Calculated properties

When NaGeCl3 in P21/c is calculated with r2SCAN+rVV10 shifted to the HSE06 gap, the n∞ is 1.83, the high-frequency relative permittivity is 3.34, the refractive index at a wavelength of 589 nm is 1.88, the static electronic birefringence is 0.078, the birefringence at 589 nm is 0.103 and the Abbe number is 21.
We ran r²SCAN on MnV4S8 in C2/m and found that its E_above_hull is 6 meV/atom, its crystal binding energy relative to isolated atoms is 4.64 eV/atom and its ρ is 3.70 g/cm3.